{"formula": "InGa3As4", "sg": "I-42m", "xc": "DD-r2SCANH with spin-orbit coupling", "calculated E_gap [eV]": 0.89, "measured": "In0.25Ga0.75As (alloy, F-43m): band gap = 1.18 eV (film, strained on GaAs, optical measurement)"}
{"formula": "Ni2Co", "sg": "Immm, #71", "xc": "r2SCAN", "average vibrational frequency of the cobalt atoms [cm⁻¹]": 209, "average vibrational frequency of the nickel atoms [cm⁻¹]": 212}
{"formula": "Zn3KCs4F12", "sg": "Im-3m, #229", "xc": "HSE06", "calculated band gap in one spin channel [eV]": 7.82}
{"formula": "Y2RhSi3", "sg": "P63/mmc", "xc": "r2SCAN", "free-carrier plasma frequency [eV]": 2.79, "Fermi velocity v_F (rms) [×10⁵ m/s]": 4.67, "ρ_0 × λ [×10⁻¹⁶ Ω m²]": 31.7, "minimum plasma energy ħω_p [eV]": 2.78, "maximum Drude plasma frequency [eV]": 2.81, "ρ_0λ along the best axis [×10⁻¹⁶ Ω m²]": 28.0}